formula & space group & method & imaginary refractive index k of the film at 365 nm & index of refraction of the film at 365 nm \\
\hline
CuZnGaSe$_3$ & Cm & r²SCAN+rVV10 with the gap of HSE06, with independent particles & 0.71 & 3.11 \\